First-principles data

compound & symmetry & theory & result \\
\hline
delafossite PtCoO2 & - & MACE-MPA-0 (machine-learned potential) & cell volume V (hexagonal axes, Z = 3) 130.4 Å³; volume per atom 10.87 Å³ \\
HfRuIrIn & #131 & r2SCAN & cell volume V 133.3 Å³; number of atoms in the cell 8; volume per atom 16.66 Å³ \\
SrCaRu4As4 & #123 & r2SCAN & cell volume V 189.9 Å³; number of atoms in the cell 10; volume per atom 18.99 Å³ \\
Lu2Zn2Al4SiGe & #38 & PBEsol & cell volume V 350.2 Å³; number of formula units Z 2 \\
ZrTi2Ni9 & #166 & PET-OMAD-S (machine-learned potential) & cell volume V (hexagonal axes, 36 atoms) 421.9 Å³ \\
Nb2Mo2Se5S & #6 & GFN1-xTB (tight binding) & cell volume V 187.7 Å³; number of atoms in the cell 10 \\
Ca2CN2F2 & P-3m1 & PBEsol & cell volume V (Z = 1) 97.93 Å³; volume per atom 13.99 Å³ \\
MgTiNb & #67 & r2SCAN & cell volume V 227.4 Å³; number of atoms in the cell 12; volume per atom 18.95 Å³ \\
InCu7O4 & P2/m & PBEsol & cell volume V (12 atoms) 165.9 Å³ \\
indium telluride chloride & #12 & r²SCAN+rVV10 & cell volume V (Z = 4) 412.3 Å³ \\
Hf3Zr4N7 & #71 & r2SCAN & cell volume V (28 atoms) 331.2 Å³ \\
Sr8Cu7HgF32 & #71 & r²SCAN+U & cell volume V (96 atoms) 1380 Å³ \\
Gd2Rh3Ir & #166 & r2SCAN & cell volume V (hexagonal axes, Z = 3) 320.6 Å³ \\
C18H4F4N4O4 & #2 & r²SCAN+D4 & cell volume V (34 atoms) 373.4 Å³ \\
Nb3Ir5 & #139 & BEEF-vdW & cell volume V 250.2 Å³; number of formula units Z 2; volume per atom 15.64 Å³ \\
TaIr & #63 & PBE & cell volume V 133.1 Å³; number of atoms in the cell 8 \\